When LiPN2 in I-42d (at 5 GPa) is calculated with PBE0@PBE, the calculated E_g^dir is 6.590 eV.
When orthorhombic Sr2Pt2In in No. 71 is calculated with r²SCAN, the mass per unit volume is 8.96 g/cc, the E_hull (compound itself excluded from the hull) is 42 meV per atom, the cohesion energy is 4.35 eV atom⁻¹ and the total DOS at the Fermi energy is 0.51 per eV per atom.